DFT results

Calculations on Zn3CdMgTe5 [Imm2] with r2SCAN yield a formation energy of -0.7 eV/atom. With SevenNet-l3i5 (machine-learned potential), we obtain for NbPtCu2 [P4/mmm] (remark: doubtful: it relaxed to a cell whose proportions differ from the given one's by over 8%) a formation energy of -0.1 eV/atom. With r²SCAN+rVV10, we obtain for KRbTe [F-43m] a formation energy of -1.2 eV/atom. Calculations on CuTiMoO6 [C2] with r2SCAN yield a formation energy of -2.1 eV/atom. Calculations on PtAl4Si [P4/mmm] with PBEsol yield a formation energy of -0.5 eV/atom. With PBEsol, we obtain for Au3Cu3Ga2 [Pmmm] a formation energy of -0.1 eV/atom. With r2SCAN, we obtain for CuMgAs [F-43m] a formation energy of -0.4 eV/atom. With r²SCAN+rVV10, we obtain for DySb [Pm-3m] a formation energy of -1.0 eV/atom.